According to r²SCAN, Np2AsH2Se in P-3m1 has a Np 6d contribution to N(E_F) in states per eV per Np atom of 0.16, a Np 5f contribution to N(E_F) in states per eV per Np atom of 1.37, an As 4s contribution to N(E_F) in states per eV per As atom of 0.008, an As 4p contribution to N(E_F) in states per eV per As atom of 0.30, a H 1s contribution to N(E_F) in states per eV per H atom of 0.015 and a Se 4p contribution to N(E_F) in states per eV per Se atom of 0.26.